[r²SCAN] ordered W₂.₅Mo₀.₅Cr₂ (#123): states at the Fermi level per eV per atom of its element (W 5d) = 0.23, states at the Fermi level per eV per atom of its element (Mo 4d) = 0.49, states at the Fermi level per eV per atom of its element (Cr 3d) = 0.64
[r²SCAN+rVV10 with HSE06 band edges] SbAsSe3 (Pnma), Te on Sb's site: emission width at 300 K (hole capture at charge -1) = 0.24 eV
[r²SCAN] Bi₃As₅Te₆ (#6): volume = 30.4 Å³ per atom
[r²SCAN] ScHf4C4N (I4/mmm): density = 11.08 g/cm³, energy above competing phases = 23 meV/atom, cohesive energy = 7.75 eV/atom, states at Fermi level = 0.11 per eV per atom